{"compound": "Li3AlF6", "space_group": "Pna21", "method": "DFT-r2SCAN", "Li a-axis RMS displacement at 298 K [angstrom]": 0.118, "r.m.s. amplitude of vibration of lithium parallel to the b axis at 298 K [angstrom]": 0.129, "rms displacement of Li along c at 298 K [angstrom]": 0.119, "Al a-axis RMS displacement at 298 K [angstrom]": 0.085, "r.m.s. amplitude of vibration of aluminum parallel to the b axis at 298 K [angstrom]": 0.074, "rms displacement of Al along c at 298 K [angstrom]": 0.072}